At the r2SCAN+rVV10 level, indium (101) (I4/mmm) deposited on CaAg (001) (Cmcm) shows a work of separation of 1.59 J/m², a shortest distance across of 2.80 Å and a contact potential of 0.76 eV.
According to r2SCAN with HSE06 band edges, substitutional F on the S site in CaCu$_{2}$S$_{2}$ in P$\bar{3}$m1 has a zero phonon line (hole capture at charge -1) of 1.54 eV, a relaxation energy (hole capture at charge -1) of 0.51 eV, a mean phonon energy (hole capture at charge -1) of 21 meV, a lower bound on the Huang Rhys factor (hole capture at charge -1) of 24.0, a classical barrier to nonradiative capture (hole capture at charge -1) of 0.51 eV and an emission peak if radiative (hole capture at charge -1) of 1.02 eV.